compound & space group & method & remark & heat of formation [eV/atom] \\
\hline
C$_{10}$H$_6$Cl$_2$AuI$_4$N$_2$ & P$\bar{1}$, no. 2 & MS-PBEl & doubtful: it includes the strain energy of another functional's geometry & 0.08 \\